First-principles data

As measured, CaSe (Fm-3m) has a band gap of 3.85 eV (NaCl type, single crystal, 2 K, indirect, X conduction band to Gamma valence band). With DD-RSH-CAM, we obtain for rock salt calcium selenide a computed band gap by DD-RSH-CAM of 3.46 eV.
In experiments on LiYF4 (I41/a), the band gap is 10.3 eV (scheelite, single crystal). With DD-RSH-CAM, we obtain for YLF (LiYF4) [I41/a] a computed band gap by DD-RSH-CAM of 14.20 eV.